Q: What does r2SCAN+U give for BaMo2(P2O7)2 [C2/c]?
A: The unit cell volume (Z = 4) is 1115 Å³.